First-principles data

Crystal  Space group  Functional  Remark  Result
Mg2Ta2Os3Pt  P4_2/mcm, No. 132  PBE  -  unit cell volume (16 atoms) 252.2 Å³
KNaSe3  Cmc2_1, No. 36  r2SCAN+rVV10  -  unit cell volume 541.2 Å³; number of atoms in the cell 20
Co2TiSi  Fm-3m  r2SCAN  -  unit cell volume 186.6 Å³; number of atoms in the cell 16
WMo3Se8  P-6m2, No. 187  GFN1-xTB (tight binding)  doubtful: it relaxed to a cell whose proportions differ from the given one's by over 8%  unit cell volume 236.9 Å³; number of formula units Z 1
cubic diamond (carbon)  -  PBE  -  unit cell volume 45.61 Å³; number of atoms in the cell 8
Sr4Ag  Fdd2  PBEsol  -  unit cell volume 1865 Å³; number of atoms in the cell 40
Zr3Te2  I4/mmm, No. 139  rev-vdW-DF2  -  unit cell volume (10 atoms) 251.1 Å³
HfFeCoIn  F-43m, No. 216  r2SCAN  -  unit cell volume (Z = 4) 249.1 Å³
In3Cu5O4  Pm, No. 6  PBEsol  -  unit cell volume (12 atoms) 182.8 Å³; volume per atom 15.24 Å³
Ag2CaPbBr6  R3, No. 146  MACE-MPA-0 (machine-learned potential)  -  unit cell volume (hexagonal axes) 957.6 Å³; number of atoms in the cell 30; volume per atom 31.92 Å³
B2SO6  Ibam, No. 72  r2SCAN  -  unit cell volume (36 atoms) 347.0 Å³
PdGa2  Fm-3m  r2SCAN  -  unit cell volume (Z = 4) 207.8 Å³
SiGe  C2/m, No. 12  GFN1-xTB (tight binding)  -  unit cell volume 370.2 Å³; number of atoms in the cell 16; volume per atom 23.14 Å³
In5GeS4  I4/m, No. 87  r2SCAN  -  unit cell volume 448.3 Å³; number of atoms in the cell 20; volume per atom 22.42 Å³
trinickel tetrasulfide (Ni3S4)  Fd-3m, No. 227  HSE06  -  unit cell volume (Z = 8) 888.7 Å³
CoNiAl2  P21  MACE-MPA-0 (machine-learned potential)  -  unit cell volume (8 atoms) 97.15 Å³
aluminum nitride (AlN)  F-43m, No. 216  LDA  -  unit cell volume 82.33 Å³; number of formula units Z 4
Hf2Fe4SnC  P4/mmm  PBE  -  unit cell volume (Z = 1) 106.6 Å³; volume per atom 13.32 Å³
Ta2WTi  Fm-3m, No. 225  PBEsol  -  unit cell volume (16 atoms) 266.6 Å³
SiGe2Sb4  P2_1/m, No. 11  LDA  -  unit cell volume (14 atoms) 447.0 Å³
Ag4Au2TaNbSe3S5  Pm, No. 6  r2SCAN  -  unit cell volume 447.0 Å³; number of formula units Z 1
YZr3  P63/mmc  r2SCAN  -  unit cell volume (8 atoms) 203.0 Å³
LiGa(PO4)F  P-1  r2SCAN  -  unit cell volume 166.6 Å³; number of atoms in the cell 16
BaNb4O6  P4/mmm, No. 123  r2SCAN  -  unit cell volume (11 atoms) 144.4 Å³
Sr4PNI2  P2/m  r2SCAN  -  unit cell volume 247.8 Å³; number of formula units Z 1
Mg2Cd3S5  R3m, No. 160  r2SCAN+rVV10  -  unit cell volume (hexagonal axes, 30 atoms) 719.4 Å³
Zn2GeSiN4  I-42m, No. 121  SCAN  -  unit cell volume 171.8 Å³; number of formula units Z 2
Hf4NbVC6  C2/m, No. 12  PET-OMat-S (machine-learned potential)  -  unit cell volume (Z = 2) 281.8 Å³
Ta8Mo  I4/mmm, No. 139  r2SCAN  -  unit cell volume (Z = 2) 319.3 Å³; volume per atom 17.74 Å³
Sc2SiTe  R-3m, No. 166  PBEsol  -  unit cell volume (hexagonal axes) 265.8 Å³; number of atoms in the cell 12; volume per atom 22.15 Å³
rock-salt tin selenide  Fm-3m, No. 225  vdW-DF-cx  -  unit cell volume 213.0 Å³; number of atoms in the cell 8
Pd3Au3Cu3In2Sn  P-1, No. 2  HSE06  -  unit cell volume (12 atoms) 195.0 Å³